- MnBe2 (space group P6_3/mmc, no. 194): DFT (r2SCAN) solar absorptance of a flat surface 43 %, daylight transmittance at a film thickness of 10 nm 24 %, localised surface plasmon Q factor (−ε1/ε2) for 633 nm light 0.00, R(633 nm) 54 %, imaginary part of the interband dielectric function averaged over 800–2500 nm 43.9, ⟨σ_abs⟩/V over the 700–1350 nm band for a small sphere in H₂O 4.5 μm² per μm³